1. K3Pb5ThF17 (P1), (10-1) surface plane: r2SCAN meta-GGA (remark: may be polar) γ_surf 0.51 J/m²
2. ScNiAl2 (Cmcm), (021) surface plane, Sc-terminated, with Al beneath: r2SCAN meta-GGA γ_surf 1.83 J/m²
3. Ba2Fe2O5 (P1), (011) surface plane: r2SCAN meta-GGA γ_surf 0.84 J/m²
4. BaZnGe (P63/mmc), (0001) surface, ending in half a plane of Ba over ZnGe: r2SCAN meta-GGA γ_surf 0.81 J/m²
5. Sc2RuInC (P4/mmm), (110) surface plane, terminated by half a plane of Sc, with RuInC beneath: r2SCAN meta-GGA γ_surf 1.85 J/m²
6. SrMo2(PO4)3 (R-3c), (10-14) surface, ending in O over O and Mo: r2SCAN meta-GGA γ_surf 0.88 J/m²
7. Ti2W8Mn5 (P4_2/mnm), (210) surface plane: r2SCAN meta-GGA γ_surf 2.99 J/m²
8. PtIn (C2/m), (31-3) surface, ending in In over In and Pt5In: r2SCAN meta-GGA γ_surf 1.08 J/m²
9. AgSbTe (Pnma), (100) surface plane: r2SCAN meta-GGA γ_surf 0.21 J/m²
10. Li9Co8Al19 (P-31m), (11-23) surface, no spin: r2SCAN meta-GGA γ_surf 1.44 J/m²
11. V4Cr5 (I4/mmm), (110) surface, 6.1 Å film: DFT-LDA (remark: doubtful: it includes the strain energy of another functional's geometry) γ_surf 3.43 J/m²
12. Er2Pt9Ga3 (C2/c), (11-2) surface plane: r2SCAN meta-GGA γ_surf 1.67 J/m²
13. Cs2UO2(NO3)4 (P21/c), (001) surface: r²SCAN+rVV10 γ_surf 0.22 J/m²
14. Mg2Mn3O8 (P6_3mc), (10-13) surface plane: r²SCAN+U (remark: may be polar) γ_surf 1.45 J/m²
15. BaCaZnAs2 (Cmc21), (010) surface, 8.5 Å film: r2SCAN meta-GGA γ_surf 0.71 J/m²
16. Ta4C3S2 (P3m1), (0001) surface plane: r2SCAN meta-GGA γ_surf 0.05 J/m²